First-principles data

compound; space group; method; remark; total (electronic + ionic) dielectric constant
Na3B7O12; P-1; r²SCAN; -; 5.0
RuAsTe; P21/c; r²SCAN; -; 25.6
rhombohedral In2O3; -; GGA-PBEsol; doubtful; 12.8
SnSiO4; Pmn2_1; GGA-PBEsol; -; 12.9